TM predicts that the indium antimonide In$_2$Sb in No. 194 has a calculated bandgap of 0.00 eV.
HSE06 hybrid DFT gives Rb2AgHCl6 in P21/c a calculated bandgap of 1.98 eV.
HSE06 hybrid DFT predicts that MnSbSe$_4$ in No. 12 has a calculated bandgap of 0.00 eV.
r2SCAN meta-GGA predicts that ordered Cd$_{0.8}$Hg$_{0.2}$S$_{0.8}$Se$_{0.2}$ in No. 160 has a calculated bandgap of 0.82 eV.